Crystal & Space group & Theory & Result \\
\hline
CaY4O4TeF4 & #123 & r2SCAN meta-GGA & cell volume V (14 atoms) 215.9 Å³ \\
Ta2CSi & Pmn21 & MACE-MPA-0 (machine-learned potential) & volume of the conventional unit cell 112.9 Å³; number of atoms in the cell 8 \\
KNaC2 & #194 & r2SCAN meta-GGA & unit-cell volume 163.5 Å³; number of formula units Z 2 \\
LuAlO3 & Pnma & r2SCAN meta-GGA & unit cell volume 198.4 Å³; number of atoms in the cell 20; volume per atom 9.920 Å³ \\
In2BP3O12 & #176 & r2SCAN+D4 & unit cell volume 448.9 Å³; number of atoms in the cell 36 \\
Fr2NiBr5 & #107 & r2SCAN+U+rVV10 & cell volume V (Z = 2) 600.5 Å³ \\
Li2B2ZrO6 & #166 & B3PW91 & conventional cell volume (hexagonal axes) 370.6 Å³; number of atoms in the cell 33 \\
NaUO2Cl2 & #38 & r2SCAN meta-GGA & cell volume (12 atoms) 284.4 Å³; volume per atom 23.70 Å³ \\